1. triclinic Li₂C₂N₈·2H₂O [No. 2]: r2SCAN+rVV10 EFG Vzz (O) -11.4 ×10²¹ V/m², O-site field-gradient asymmetry parameter 0.88, O NQCC (absolute value) 7.08 MHz, highest O NQR frequency 1.91 MHz
2. tetragonal Pd₄Pt₄Ag [No. 139]: DFT-r2SCAN EFG Vzz (Pd) 3.06 ×10²¹ V/m², Pd-site field-gradient asymmetry parameter 0.67, Pd NQCC (absolute value) 48.8 MHz, highest Pd NQR frequency 13.6 MHz, Ag-site field-gradient asymmetry parameter 0.00
3. double perovskite Sr₂ScNbO₆ [No. 14]: DFT-r2SCAN EFG Vzz (Sr) -3.84 ×10²¹ V/m², Sr-site field-gradient asymmetry parameter 0.55, Sr NQCC (absolute value) 28.3 MHz, highest Sr NQR frequency 4.61 MHz, EFG Vzz (Sc) 0.34 ×10²¹ V/m², Sc-site field-gradient asymmetry parameter 0.59
4. rhombohedral Pt₃AgB [No. 166]: DFT-r2SCAN EFG Vzz (Ag) 7.55 ×10²¹ V/m², Ag-site field-gradient asymmetry parameter 0.00, EFG Vzz (B) -0.41 ×10²¹ V/m², B-site field-gradient asymmetry parameter 0.00, B NQCC (absolute value) 0.407 MHz
5. CaAu3Sb [P21/c]: DFT-r2SCAN EFG Vzz (Ca) -0.70 ×10²¹ V/m², Ca-site field-gradient asymmetry parameter 0.77, Ca NQCC (absolute value) 0.694 MHz, highest Ca NQR frequency 0.139 MHz, EFG Vzz (Sb) -11.2 ×10²¹ V/m², Sb-site field-gradient asymmetry parameter 0.96
6. monoclinic Fr₂ZnBr₄ [No. 11]: r2SCAN+rVV10 EFG Vzz (Zn) 1.61 ×10²¹ V/m², Zn-site field-gradient asymmetry parameter 0.08, Zn NQCC (absolute value) 4.74 MHz, highest Zn NQR frequency 1.42 MHz
7. monoclinic C₁₄H₁₉NO₂ [No. 4]: r2SCAN+rVV10 EFG Vzz (N) -8.24 ×10²¹ V/m², N-site field-gradient asymmetry parameter 0.11, N NQCC (absolute value) 4.07 MHz, highest N NQR frequency 3.16 MHz
8. monoclinic ScVCl₆ [No. 15]: r2SCAN+U+rVV10 EFG Vzz (Sc) 0.44 ×10²¹ V/m², Sc-site field-gradient asymmetry parameter 0.44, Sc NQCC (absolute value) 2.36 MHz, highest Sc NQR frequency 0.496 MHz, EFG Vzz (V) 7.57 ×10²¹ V/m², V-site field-gradient asymmetry parameter 0.09
9. rhombohedral Zr₅P₂Te₄ [No. 166]: r2SCAN+rVV10 EFG Vzz (P) 0.12 ×10²¹ V/m², P-site field-gradient asymmetry parameter 0.00
10. Y12Ni6Ga [Im-3]: DFT-r2SCAN EFG Vzz (Y) -3.48 ×10²¹ V/m², Y-site field-gradient asymmetry parameter 0.47, EFG Vzz (Ni) -6.04 ×10²¹ V/m², Ni-site field-gradient asymmetry parameter 0.89, Ni NQCC (absolute value) 23.7 MHz, highest Ni NQR frequency 13.3 MHz
11. orthorhombic CuIn₂S₄ [No. 74]: DFT-r2SCAN EFG Vzz (Cu) -8.67 ×10²¹ V/m², Cu-site field-gradient asymmetry parameter 0.02, Cu NQCC (absolute value) 46.1 MHz, highest Cu NQR frequency 23.1 MHz
12. cubic Cs₂CaVCl₆ [No. 225]: r2SCAN+U+rVV10 EFG Vzz (Cs) 0.00 ×10²¹ V/m², EFG Vzz (Ca) 0.00 ×10²¹ V/m², EFG Vzz (V) 0.006 ×10²¹ V/m², V-site field-gradient asymmetry parameter 0.00, V NQCC (absolute value) 0.0070 MHz, highest V NQR frequency 0.0015 MHz
13. tetragonal Cr₅S₄ [No. 87]: DFT-r2SCAN EFG Vzz (S) -1.27 ×10²¹ V/m², S-site field-gradient asymmetry parameter 0.77, S NQCC (absolute value) 2.14 MHz, highest S NQR frequency 1.17 MHz
14. monoclinic CrPSe₃S [No. 12]: r2SCAN+rVV10 EFG Vzz (Cr) -2.37 ×10²¹ V/m², Cr-site field-gradient asymmetry parameter 0.22, Cr NQCC (absolute value) 8.58 MHz, highest Cr NQR frequency 4.32 MHz, EFG Vzz (P) 2.19 ×10²¹ V/m², P-site field-gradient asymmetry parameter 0.68
15. cubic NbVZn₄ [No. 216]: DFT-r2SCAN EFG Vzz (Nb) 0.00 ×10²¹ V/m², EFG Vzz (V) 0.00 ×10²¹ V/m², EFG Vzz (Zn) 3.54 ×10²¹ V/m², Zn-site field-gradient asymmetry parameter 0.00, Zn NQCC (absolute value) 10.4 MHz, highest Zn NQR frequency 3.13 MHz
16. orthorhombic Ti₂TaMo₃ [No. 65]: DFT-r2SCAN EFG Vzz (Ti) -0.30 ×10²¹ V/m², Ti-site field-gradient asymmetry parameter 0.68, Ti NQCC (absolute value) 1.81 MHz, highest Ti NQR frequency 0.368 MHz, EFG Vzz (Ta) -3.32 ×10²¹ V/m², Ta-site field-gradient asymmetry parameter 0.38